Computed values

compound & space group & theory & remark & result \\
\hline
δ-AuSn & P63/mmc & PET-MAD-S 1.6 (machine-learned potential) & - & volume of the unit cell (4 atoms) 91.84 Å³ \\
ZrPt3Se8 & P2/m & vdW-DF & doubtful: it relaxed to a cell whose proportions differ from the given one's by over 8% & unit cell volume 313.2 Å³; number of atoms in the cell 12 \\
YMg3(AsO4)(SO4)3 & P-4m2 & r²SCAN & - & unit cell volume (Z = 1) 264.0 Å³ \\
AgCoAl & R3m & EAM (force field) & doubtful: it relaxed to a cell whose proportions differ from the given one's by over 8% & unit cell volume (hexagonal axes) 134.0 Å³; number of formula units Z 3 \\
Fr2Se & Fm-3m & r²SCAN & - & volume of the unit cell 635.9 Å³; number of atoms in the cell 12 \\
V3InN & Pm-3m & r²SCAN & - & unit cell volume 64.61 Å³; number of atoms in the cell 5 \\
ZrSnO4 & Cmmm & MACE-MPA-0 (machine-learned potential) & - & conventional cell volume 156.5 Å³; number of atoms in the cell 12 \\
KAg11V4O16 & Pbca & RPBE & it relaxed far from the starting structure & unit cell volume 2560 Å³; number of atoms in the cell 128; volume per atom 20.00 Å³ \\
YSc2Pd4Zn & R-3m & r²SCAN & - & conventional cell volume (hexagonal axes, Z = 3) 431.9 Å³ \\
Ta3PtN & P21/m & r²SCAN & - & unit cell volume (Z = 2) 145.9 Å³; volume per atom 14.59 Å³ \\
Cs2TlTaSe4 & I-42m & B3PW91 & - & cell volume V (16 atoms) 628.6 Å³ \\
SbSBr (antimony sulfide bromide) & Pnma & PBE & - & volume of the conventional unit cell 372.6 Å³; number of formula units Z 4 \\